Simulation summary

Boltzmann equation in r2SCAN+rVV10 predicts that trigonal platinum diselenide in No. 164 (temperature: 300) (remark: relaxed again to a c axis 10% shorter than its try's) has a ⟨Γ/ω⟩ (phonon BTE, r2SCAN, 300 K) of 0.31 % and a ratio of coherence conductivity κc to total lattice thermal conductivity κL at 300 K (BTE with the r2SCAN functional) of 0.21 %. Boltzmann equation in r2SCAN+rVV10 gives trigonal Be4S5V in No. 156 (temperature: 300, grain: 20) a ⟨Γ/ω⟩ (phonon BTE, r2SCAN, 300 K) of 0.59 % and a ratio of coherence conductivity κc to total lattice thermal conductivity κL at 300 K (BTE with the r2SCAN functional) of 0.73 %. Boltzmann equation in r2SCAN gives Ca4Al6O13 in I-43m a ⟨Γ/ω⟩ (phonon BTE, r2SCAN, 300 K) of 1.40 %. Boltzmann equation in r2SCAN+rVV10 gives rhombohedral GeMn3O14Tb4 in No. 166 (temperature: 300) a ⟨Γ/ω⟩ (phonon BTE, r2SCAN, 300 K) of 2.38 % and a ratio of coherence conductivity κc to total lattice thermal conductivity κL at 300 K (BTE with the r2SCAN functional) of 10.51 %.